DFT results

Task: estimate the DFT (r2SCAN) result for rhombohedral LaGaF [R-3m].
Answer: electron density of states mass 1.4 m_e, effective density of conduction states at 300 K 4.3e+19 per cm³, distance to the next conduction band 0.99 eV, hole mass 2.5 m_e, hole density of states mass 7.5 m_e and effective density of valence states at 300 K 5.1e+20 per cm³

Q: What does DFT (r2SCAN) give for CsK(BH4)2 [R-3m]?
A: The electron density of states mass is 1.5 m_e, the effective density of conduction states at 300 K is 4.4e+19 per cm³, the distance to the next conduction band is 1.56 eV, the hole mass is 4.5 m_e, the hole density of states mass is 5.7 m_e and the effective density of valence states at 300 K is 3.4e+20 per cm³.

Task: estimate the DFT (r2SCAN) result for monoclinic NaGaH3BP2O10 [C2/c].
Answer: electron density of states mass 0.52 m_e, effective density of conduction states at 300 K 9.4e+18 per cm³, distance to the next conduction band 2.06 eV, hole mass 9.7 m_e, hole density of states mass 15 m_e and effective density of valence states at 300 K 1.4e+21 per cm³

Task: estimate the r2SCAN+rVV10 result for monoclinic C12H18BrNO3 [P21].
Answer: electron density of states mass 9.6 m_e, effective density of conduction states at 300 K 7.5e+20 per cm³, distance to the next conduction band 0.00 eV, hole mass 5.0 m_e, hole density of states mass 4.8 m_e and effective density of valence states at 300 K 2.6e+20 per cm³

Q: What does r2SCAN+U give for monoclinic CaLaCrTiO6 [Pc]?
A: The electron density of states mass is 2.0 m_e, the effective density of conduction states at 300 K is 7.3e+19 per cm³, the distance to the next conduction band of its spin is 0.05 eV, the hole mass is 4.2 m_e, the hole density of states mass is 6.3 m_e and the effective density of valence states at 300 K is 4e+20 per cm³.

Task: estimate the r2SCAN+rVV10 result for orthorhombic LaMnInTe3 [Cmcm].
Answer: electron density of states mass 4.2 m_e, effective density of conduction states at 300 K 2.1e+20 per cm³, distance to the next conduction band of its spin 0.00 eV, hole mass 0.61 m_e, hole density of states mass 1.1 m_e and effective density of valence states at 300 K 2.7e+19 per cm³

Q: What does DFT (r2SCAN) give for monoclinic Na3Bi2InS6 [C2/m]?
A: The electron density of states mass is 0.95 m_e, the effective density of conduction states at 300 K is 2.3e+19 per cm³, the distance to the next conduction band is 0.72 eV, the hole mass is 0.87 m_e, the hole density of states mass is 1.6 m_e and the effective density of valence states at 300 K is 5.1e+19 per cm³.

Task: estimate the DFT (r2SCAN) result for tetragonal CaIn2S4 (calcium indium sulfide) [P4122].
Answer: electron density of states mass 0.18 m_e, effective density of conduction states at 300 K 2e+18 per cm³, distance to the next conduction band 0.59 eV, hole mass 1.8 m_e, hole density of states mass 4.7 m_e and effective density of valence states at 300 K 2.6e+20 per cm³

Task: estimate the DFT (r2SCAN) result for tetragonal Sr4MgFe2O6S2 [P-4m2].
Answer: electron density of states mass 13 m_e, effective density of conduction states at 300 K 1.2e+21 per cm³, distance to the next conduction band of its spin 0.00 eV, hole mass 1.9 m_e, hole density of states mass 4.1 m_e and effective density of valence states at 300 K 2.1e+20 per cm³

Task: estimate the r2SCAN+U result for melilite-type Ca2CoSi2O7.
Answer: electron density of states mass 0.49 m_e, effective density of conduction states at 300 K 8.7e+18 per cm³, distance to the next conduction band of its spin 0.56 eV, hole mass 22 m_e, hole density of states mass 15 m_e and effective density of valence states at 300 K 1.4e+21 per cm³

Q: What does r2SCAN+rVV10 give for triclinic C5H12CuN2O4 [P-1]?
A: The electron density of states mass is 17 m_e, the effective density of conduction states at 300 K is 1.7e+21 per cm³, the distance to the next conduction band of its spin is 0.00 eV, the hole density of states mass is 19 m_e, the effective density of valence states at 300 K is 2.1e+21 per cm³ and the distance to the next valence band of its spin is 0.00 eV.

Task: estimate the DFT (r2SCAN) result for hexagonal Rb3Rh2H9 [P63/mmc].
Answer: electron density of states mass 2.5 m_e, effective density of conduction states at 300 K 1e+20 per cm³, distance to the next conduction band 0.24 eV, hole density of states mass 20 m_e, effective density of valence states at 300 K 2.3e+21 per cm³ and distance to the next valence band 0.00 eV